With DFT-r2SCAN, we obtain for CsCO<sub>2</sub>N<sub>5</sub> (C2/c) an electric field gradient V<sub>zz</sub> at Cs of -2.58 ×10²¹ V/m², an asymmetry parameter of the electric field gradient at Cs of 0.38, an abs(C<sub>Q</sub>) for Cs of 0.214 MHz, a highest-frequency Cs NQR line of 0.045 MHz, an electric field gradient V<sub>zz</sub> at C of 1.61 ×10²¹ V/m² and an asymmetry parameter of the electric field gradient at C of 0.11. With r2SCAN and r2SCAN+rVV10, we obtain for bulk Janus 2H-molybdenum sulfoselenide a highest linear electro-optical (Pockels) coefficient of 5.17 pm/V, a max. electro-optic FOM (n³r) of 82.9 pm/V and a largest electro-optic n³r normalised to the permittivity along the field of 12.9 pm/V. Calculations on Mg<sub>2</sub>CdZnO<sub>4</sub> (I-42m) with DFT-r2SCAN yield an E_above_hull of 99 meV/atom, an E<sub>coh</sub> of 4.28 eV atom⁻¹ and a density of 4.71 g/cc. Calculations on Y<sub>5</sub>HfSb<sub>6</sub> (C2/m) with r2SCAN+rVV10 yield an electric field gradient V<sub>zz</sub> at Hf of 0.58 ×10²¹ V/m², an asymmetry parameter of the electric field gradient at Hf of 0.02, an abs(C<sub>Q</sub>) for Hf of 46.9 MHz and a highest-frequency Hf NQR line of 10.1 MHz. With PBEsol+D3, we obtain for C<sub>2</sub>H<sub>4</sub>N<sub>4</sub> (Cc) (remark: doubtful: it includes the strain energy of another functional's geometry) a formation enthalpy of -0.07 eV atom⁻¹. With DFT-r2SCAN, we obtain for β-barium tetraborate an rms vibrational amplitude of Ba in the a direction at 298 K of 0.070 angstrom, a Ba rms displacement from equilibrium along b, ⟨u_b²⟩^(1/2), at 298 K of 0.071 angstrom, an rms displacement of Ba along c at 298 K of 0.068 angstrom, an rms vibrational amplitude of B in the a direction at 298 K of 0.059 angstrom, a B rms displacement from equilibrium along b, ⟨u_b²⟩^(1/2), at 298 K of 0.058 angstrom and an rms displacement of B along c at 298 K of 0.059 angstrom. Calculations on Zr<sub>4</sub>AuZn<sub>3</sub> (Pmm2) with DFT-r2SCAN yield a worst-axis ρ<sub>0λ</sub> of 97.0 ×10⁻¹⁶ Ω m². Calculations on YCuSnSeS2 (Cmcm) with r2SCAN + SOC (remark: The undoped crystal's own electrons and holes change the coefficient by 10 μV/K or more up to 10¹⁸ per cm³ at 900 K, and the second set's often at heavier doping and lower temperature too. Those values hang on the gap, and on giving electrons and holes the same relaxation time. r2SCAN usually makes a gap too narrow) yield an intrinsic conductivity per unit relaxation time (σ/τ) at T = 600 K of 0.00013 ×10¹⁸ per Ω m s and an intrinsic conductivity per unit relaxation time (σ/τ) at T = 900 K of 0.011 ×10¹⁸ per Ω m s. Calculations on La<sub>4</sub>MnSn<sub>8</sub> (Pmm2) with DFT-r2SCAN yield an electric field gradient V<sub>zz</sub> at Mn of -0.93 ×10²¹ V/m², an asymmetry parameter of the electric field gradient at Mn of 0.62, an abs(C<sub>Q</sub>) for Mn of 7.42 MHz and a highest-frequency Mn NQR line of 2.09 MHz. With r2SCAN+rVV10, we obtain for TlAgCu<sub>2</sub>Br<sub>4</sub> (I222) a theoretical minimum direct band gap of 2.73 eV and a theoretical band gap in the presence of spin-orbit coupling of 1.98 eV. Calculations on NaRb<sub>2</sub>TlF<sub>6</sub> (R-3) (-1.5% (0001) biaxial strain) with HSE06+BSE yield a binding energy of the lowest Q = 0 exciton of 2.011 eV, an optical gap (lowest bright exciton) of 4.134 eV and a refractive index n at 589 nm with electron-hole interaction of 1.604. Calculations on WNiRh<sub>6</sub> (C2/m) with r2SCAN + SOC yield a MAE/V of 0.20 MJ/m³, a magneto-crystalline anisotropy energy E<sub>MCA</sub> of 0.14 meV per magnetic atom and a spin contribution to the magnetization of 0.07 T.